Computed values

[r²SCAN] AlCdGd3S7 (P63): density-of-states mass of conduction electrons = 23 m₀, effective density of states for electrons at T = 300 K = 2.7e+21 cm⁻³, ΔE to next CB (same spin) = 0.00 eV, m_h = 2.1 m₀, hole DOS mass m_dh = 4.5 m₀, valence-band effective DOS at 300 K = 2.4e+20 cm⁻³
[r²SCAN+U] Mn2NiNa2O6 (C2/m): density-of-states mass of conduction electrons = 3.3 m₀, effective density of states for electrons at T = 300 K = 1.5e+20 cm⁻³, ΔE to next CB (same spin) = 0.23 eV, energy distance to the bottom of the conduction band of opposite spin = 0.90 eV, m_h = 7.6 m₀, hole DOS mass m_dh = 6.7 m₀
[r²SCAN+rVV10] C10H18F6N4Si (P21/c): density-of-states mass of conduction electrons = 7.3 m₀, effective density of states for electrons at T = 300 K = 5e+20 cm⁻³, splitting between the lowest and second-lowest conduction bands = 0.00 eV, m_h = 4.1 m₀, hole DOS mass m_dh = 4.8 m₀, valence-band effective DOS at 300 K = 2.6e+20 cm⁻³
[r²SCAN+rVV10] SnPu2K2S6 (C2/m): density-of-states mass of conduction electrons = 0.73 m₀, effective density of states for electrons at T = 300 K = 1.6e+19 cm⁻³, ΔE to next CB (same spin) = 0.59 eV, energy distance to the bottom of the conduction band of opposite spin = 0.27 eV, m_h = 3.6 m₀, hole DOS mass m_dh = 3.8 m₀
[r²SCAN+U+rVV10] MnRbICl6 (Cm): density-of-states mass of conduction electrons = 1.0 m₀, effective density of states for electrons at T = 300 K = 2.7e+19 cm⁻³, ΔE to next CB (same spin) = 0.96 eV, energy distance to the bottom of the conduction band of opposite spin = 1.54 eV, m_h = 3.7 m₀, hole DOS mass m_dh = 6.1 m₀
[r²SCAN+rVV10] C14H19NO (Pc): density-of-states mass of conduction electrons = 3.9 m₀, effective density of states for electrons at T = 300 K = 1.9e+20 cm⁻³, splitting between the lowest and second-lowest conduction bands = 0.00 eV, m_h = 5.7 m₀, hole DOS mass m_dh = 9.1 m₀, valence-band effective DOS at 300 K = 6.9e+20 cm⁻³
[r²SCAN] BaZrAs2O8 (P-3): density-of-states mass of conduction electrons = 4.0 m₀, effective density of states for electrons at T = 300 K = 2e+20 cm⁻³, splitting between the lowest and second-lowest conduction bands = 0.41 eV, m_h = 4.9 m₀, hole DOS mass m_dh = 7.6 m₀, valence-band effective DOS at 300 K = 5.3e+20 cm⁻³
[r²SCAN+U] CaCoAsO5H (P212121): density-of-states mass of conduction electrons = 0.50 m₀, effective density of states for electrons at T = 300 K = 8.9e+18 cm⁻³, ΔE to next CB (same spin) = 0.27 eV, m_h = 3.3 m₀, hole DOS mass m_dh = 7.5 m₀, valence-band effective DOS at 300 K = 5.2e+20 cm⁻³
[r²SCAN] glaserite-type thallium molybdate: density-of-states mass of conduction electrons = 5.6 m₀, effective density of states for electrons at T = 300 K = 3.3e+20 cm⁻³, splitting between the lowest and second-lowest conduction bands = 0.14 eV, m_h = 2.1 m₀, hole DOS mass m_dh = 4.1 m₀, valence-band effective DOS at 300 K = 2.1e+20 cm⁻³
[r²SCAN+U] NaFe(AsO4)F (C2/c): density-of-states mass of conduction electrons = 15 m₀, effective density of states for electrons at T = 300 K = 1.5e+21 cm⁻³, ΔE to next CB (same spin) = 0.00 eV, m_h = 3.0 m₀, hole DOS mass m_dh = 3.1 m₀, valence-band effective DOS at 300 K = 1.3e+20 cm⁻³
[r²SCAN] TmBa2O3Cl (P4/nmm): density-of-states mass of conduction electrons = 0.77 m₀, effective density of states for electrons at T = 300 K = 1.7e+19 cm⁻³, splitting between the lowest and second-lowest conduction bands = 0.59 eV
[r²SCAN] Mo2ScBi3O12 (C2/c): density-of-states mass of conduction electrons = 6.3 m₀, effective density of states for electrons at T = 300 K = 4e+20 cm⁻³, splitting between the lowest and second-lowest conduction bands = 0.00 eV, m_h = 2.3 m₀, hole DOS mass m_dh = 3.5 m₀, valence-band effective DOS at 300 K = 1.7e+20 cm⁻³
[r²SCAN+rVV10] C16H16CuN2O10 (P-1): density-of-states mass of conduction electrons = 9.9 m₀, effective density of states for electrons at T = 300 K = 7.9e+20 cm⁻³, ΔE to next CB (same spin) = 0.01 eV, energy distance to the bottom of the conduction band of opposite spin = 0.00 eV, m_h = 24 m₀, hole DOS mass m_dh = 8.1 m₀
[r²SCAN] SnTiZrO6 (P42nm): density-of-states mass of conduction electrons = 1.6 m₀, effective density of states for electrons at T = 300 K = 5.2e+19 cm⁻³, splitting between the lowest and second-lowest conduction bands = 0.55 eV, m_h = 1.9 m₀, hole DOS mass m_dh = 1.8 m₀, valence-band effective DOS at 300 K = 6.2e+19 cm⁻³
[r²SCAN+rVV10] SnMgCs2S4 (I-4): density-of-states mass of conduction electrons = 0.53 m₀, effective density of states for electrons at T = 300 K = 9.6e+18 cm⁻³, splitting between the lowest and second-lowest conduction bands = 1.21 eV, m_h = 3.0 m₀, hole DOS mass m_dh = 5.2 m₀, valence-band effective DOS at 300 K = 3e+20 cm⁻³
[r²SCAN+U] RbCe(SO4)2·H2O (P21/c): density-of-states mass of conduction electrons = 38 m₀, effective density of states for electrons at T = 300 K = 5.8e+21 cm⁻³, ΔE to next CB (same spin) = 0.00 eV, energy distance to the bottom of the conduction band of opposite spin = 0.89 eV, hole DOS mass m_dh = 23 m₀, valence-band effective DOS at 300 K = 2.7e+21 cm⁻³
[r²SCAN] HfMnMgSe4 (Imma): density-of-states mass of conduction electrons = 0.58 m₀, effective density of states for electrons at T = 300 K = 1.1e+19 cm⁻³, ΔE to next CB (same spin) = 0.03 eV, m_h = 0.97 m₀, hole DOS mass m_dh = 1.3 m₀, valence-band effective DOS at 300 K = 3.7e+19 cm⁻³
[r²SCAN+rVV10] Pu2OBr8 (Immm): density-of-states mass of conduction electrons = 7.9 m₀, effective density of states for electrons at T = 300 K = 5.5e+20 cm⁻³, ΔE to next CB (same spin) = 0.06 eV, m_h = 7.4 m₀, hole DOS mass m_dh = 7.7 m₀, valence-band effective DOS at 300 K = 5.4e+20 cm⁻³
[r²SCAN+rVV10] LaGeTe3 (P21/c): density-of-states mass of conduction electrons = 0.81 m₀, effective density of states for electrons at T = 300 K = 1.8e+19 cm⁻³, splitting between the lowest and second-lowest conduction bands = 0.30 eV, m_h = 0.75 m₀, hole DOS mass m_dh = 1.2 m₀, valence-band effective DOS at 300 K = 3.3e+19 cm⁻³
[r²SCAN] La2SnO5 (Pbam): density-of-states mass of conduction electrons = 0.44 m₀, effective density of states for electrons at T = 300 K = 7.2e+18 cm⁻³, splitting between the lowest and second-lowest conduction bands = 0.26 eV, m_h = 2.3 m₀, hole DOS mass m_dh = 3.7 m₀, valence-band effective DOS at 300 K = 1.8e+20 cm⁻³
[r²SCAN+rVV10] BaCa2CdCl8 (P2/m): density-of-states mass of conduction electrons = 0.65 m₀, effective density of states for electrons at T = 300 K = 1.3e+19 cm⁻³, splitting between the lowest and second-lowest conduction bands = 1.30 eV, m_h = 6.9 m₀, hole DOS mass m_dh = 10 m₀, valence-band effective DOS at 300 K = 8.4e+20 cm⁻³
[r²SCAN+rVV10] C15H12N2O2S (P21): density-of-states mass of conduction electrons = 10 m₀, effective density of states for electrons at T = 300 K = 8.3e+20 cm⁻³, splitting between the lowest and second-lowest conduction bands = 0.00 eV, m_h = 47 m₀, hole DOS mass m_dh = 15 m₀, valence-band effective DOS at 300 K = 1.5e+21 cm⁻³
[r²SCAN+U] CrGaNiO4 (Imma): density-of-states mass of conduction electrons = 1.9 m₀, effective density of states for electrons at T = 300 K = 6.6e+19 cm⁻³, ΔE to next CB (same spin) = 0.00 eV, m_h = 2.5 m₀, hole DOS mass m_dh = 3.3 m₀, valence-band effective DOS at 300 K = 1.5e+20 cm⁻³
[r²SCAN] LaNaSiS4 (P21): density-of-states mass of conduction electrons = 2.6 m₀, effective density of states for electrons at T = 300 K = 1.1e+20 cm⁻³, splitting between the lowest and second-lowest conduction bands = 0.27 eV, m_h = 1.4 m₀, hole DOS mass m_dh = 4.2 m₀, valence-band effective DOS at 300 K = 2.2e+20 cm⁻³